DFT results

Sr-Pd-In-Bi compound Sr2Pd4In3Bi (space group P-4m2, no. 115); r2SCAN; unscreened Drude plasma energy: 4.21 eV; minimum principal-axis bare plasma energy ħω_p,min: 2.65 eV; lowest plasmon energy: 10.44 eV; LSPR quality factor −ε′/ε″ (λ = 633 nm): 1.5; solar absorptance α_s (opaque): 30 %; VLT (10 nm film): 47 %
AuCu3-type MgPd3; r2SCAN; unscreened Drude plasma energy: 6.10 eV; LSPR quality factor −ε′/ε″ (λ = 633 nm): 0.30; solar absorptance α_s (opaque): 32 %; VLT (10 nm film): 26 %; average imaginary part of the interband relative permittivity (800–2500 nm): 31